InAs0.125P0.875/In0.875Ga0.125As on InP(001) was studied in HSE06+SOC, where its conduction band offset Ec(In0.875Ga0.125As) − Ec(InAs0.125P0.875) equals -0.402 eV, its valence band offset Ev(InAs0.125P0.875) − Ev(In0.875Ga0.125As) equals -0.463 eV, its computed bandgap of InAs0.125P0.875 equals 1.234 eV and its computed bandgap of In0.875Ga0.125As equals 0.369 eV. MgIrZn [Imma] was studied in r2SCAN, where its net spin moment equals 0.00 μ_B/atom. LaTeCl [P4/nmm] was studied in r²SCAN+rVV10, where its mh* (ab plane) equals 1.3 m0 and its hole mass parallel to the c-axis equals 0.63 m0. Within r2SCAN, the (10-14) surface of Ba6SnNb4O18 [R-3m] (ending in BaO over Ba) is found to have a surface relaxation Δz of the outer Ba atoms (relative to the slab center, outward positive) of -0.14 Å and a surface relaxation Δz of the outer O atoms (relative to the slab center, outward positive) of -0.06 Å. antimony(III) fluoride [Ama2] was studied in r²SCAN+rVV10 shifted to the HSE06 gap, where its refractive index for 589 nm light polarised parallel to the a-axis equals 1.77, its refractive index at 589 nm for light polarized along b equals 1.70 and its index of refraction along c at a wavelength of 589 nm equals 1.72. When SbF3 (Ama2) is measured, the refractive index is 1.574 (at 589 nm, least principal value) and the refractive index is 1.62 (at 589 nm, middle principal value). ZnCaSi2 [Cmcm] was studied in r2SCAN, where its Zn 3d orbital occupancy per atom equals 9.9, its occupied Zn 3d band center relative to the Fermi level equals -8.30 eV, its Si 3p orbital occupancy per atom equals 3.5 and its occupied Si 3p band center relative to the Fermi level equals -3.65 eV. RuFeMg2As2 [C2/m] was studied in r2SCAN, where its rigidity modulus equals 44.0 GPa, its Young's modulus E equals 115 GPa, its Poisson's ratio ν equals 0.31, its calculated density equals 5.92 g/cm3, its modulus of hydrostatic compression equals 99.3 GPa and its A^U equals 0.13. Pt2PrB2C [I4/mmm] was studied in r2SCAN, where its bare conduction-electron plasma energy Ep equals 5.21 eV, its minimum unscreened plasma energy over polarizations equals 5.02 eV, its first (lowest) plasmon energy equals 12.62 eV, its solar absorptance at zero transmittance equals 50 %, its daylight transmission at 10 nm thickness equals 35 % and its hyperbolic window width equals 0.00 eV. Rh3NiB2 [C2/m] was studied in r2SCAN, where its volume-normalised absorption cross-section of a small spherical particle in water over 400–700 nm equals 19 μm²/μm³ and its volume-normalised absorption cross-section of a small spherical particle in water over 700–1350 nm equals 4.2 μm²/μm³. ordered YZn2Ga0.5Al1.5 [P-4m2] was studied in r2SCAN, where its Drude plasma energy ħΩ_p equals 4.51 eV, its vF,rms equals 7.63 ×10⁵ m/s, its resistivity–mean free path product (ρλ) equals 19.9 ×10⁻¹⁶ Ω m², its minimum plasma frequency equals 3.34 eV, its highest plasma frequency ωp in any direction equals 5.00 eV and its electrical resistivity times electron mean free path (ρ·λ) for transport along the best axis equals 17.1 ×10⁻¹⁶ Ω m². Within r²SCAN+rVV10, Y8SbP3Te4 [R-3m] is found to have a volume-normalised absorption cross-section of a small spherical particle in water over 400–700 nm of 11 μm²/μm³ and a volume-normalised absorption cross-section of a small spherical particle in water over 700–1350 nm of 14 μm²/μm³. Within r2SCAN, Y2Co5Ni5 [Pmmm] is found to have a net spin moment of 0.84 μ_B/atom. Within r2SCAN, RhV12Ge3 [Pmmm] is found to have a resistivity–mean free path product along the worst axis of 20.0 ×10⁻¹⁶ Ω m². In(101) on ZrO2(001) (baddeleyite structure) was studied in r²SCAN+rVV10 with HSE06 band edges, where its φBn equals 0.96 eV. NbMgCsO4 [F-43m] was studied in r2SCAN, where its computed smallest direct band-gap energy Eg,dir equals 4.65 eV. Al8Fe3Mg9Si12O48 [P1] was studied in r²SCAN+U, where its saturation magnetization equals 0.062 T. Hole-type charge carriers in ordered In1.5Al0.5O3 [R-3] was studied in HSE06+SOC, where its Seebeck coefficient at 600 K and a carrier concentration of 1e+18 cm⁻³ equals 813 μV/K, its Seebeck coefficient at 600 K and a carrier concentration of 1e+19 cm⁻³ equals 614 μV/K, its Seebeck coefficient at 600 K and a carrier concentration of 1e+20 cm⁻³ equals 416 μV/K and its Seebeck coefficient at 600 K and a carrier concentration of 1e+21 cm⁻³ equals 217 μV/K. Within HSE06, ThIn2Br6 [C2/c] is found to have a computed smallest direct band-gap energy Eg,dir of 3.60 eV, a computed SOC-corrected band gap of 3.49 eV and a computed minimum direct band gap with spin-orbit coupling of 3.56 eV. Al3EuLaO7 [P21] was studied in r2SCAN, where its separation of the two highest valence bands in the VBM spin channel equals 0.00 eV. Within r2SCAN, W2Ti4C3S3 [C2/c] is found to have a mean Ti Bader volume of 8.6 Å3, a mean W Bader volume of 12.7 Å3, a mean C Bader volume of 11.8 Å3 and a mean S Bader volume of 18.6 Å3. Within r²SCAN+rVV10, GaHf4P [P4/mcc] is found to have a bulk elastic modulus of 145 GPa. Cu4OF5 [Pmn21] was studied in r2SCAN, where its logarithmic volume derivative of the magnetic moment equals 0.07 and its modulus of hydrostatic compression equals 66.1 GPa. Within r²SCAN with HSE06 band edges, interstitial Bi in Bi10O12(SeO4)3 [C2] (in equilibrium with the phases into which the crystal would decompose) is found to have a defect formation energy with EF halfway between the VBM and CBM of 3.12 eV. Within PBEsol, In4AuLiBa2 [Amm2] is found to have an electronic density of states near the Fermi level (within about 0.2 eV) of 0.539 states/eV per atom. AsOF [P21/c] was studied in r²SCAN+rVV10, where its As–O nearest-neighbor distance equals 1.77 Å and its As–F nearest-neighbor distance equals 1.78 Å. Within r2SCAN, NbMgGe [P4/nmm] is found to have a Nb 4d PDOS at EF (states/eV/Nb atom) of 0.67, a Ge 4s PDOS at EF (states/eV/Ge atom) of 0.026 and a Ge 4p PDOS at EF (states/eV/Ge atom) of 0.34. Within r2SCAN, Nb5Cr4Ru [P4/mmm] is found to have an ε1 at 633 nm of 10 and an imaginary part of the dielectric function at 633 nm of 34. Within r2SCAN, MgLa2O4 [Cmce] is found to have a high-frequency relative permittivity of 4.45, an ionic dielectric constant of 30.5, a refraction index of 2.11, an optical birefringence of 0.113, a normal-incidence reflectivity from ε∞ of 0.127 and an optical polarizability of 12.3 Å³ per formula unit. Within r2SCAN, an ordered TiGe0.25Si1.75(312) slab [I212121] (terminated by Ti2Si4 over Ti2GeSi3) is found to have a workfunction of 4.16 eV. La3InTe2 [Immm] was studied in r2SCAN, where its r2SCAN work of adhesion to Ag(001) equals 1.04 J m-2, its r2SCAN interface energy with Ag(001) equals 0.51 J m-2 and its wetting ratio with the silver (001) surface calculated using the r²SCAN meta-GGA equals 0.52. Pd12Fe3Cr [P4/mmm] was studied in r2SCAN, where its local magnetic moment on Cr equals -3.46 Bohr magnetons. Within r²SCAN+rVV10, ScTlSe2 [R-3m] is found to have a Bader partial charge averaged over Tl sites of 0.57 e, a Bader partial charge averaged over Sc sites of 1.80 e and a Bader partial charge averaged over Se sites of -1.19 e.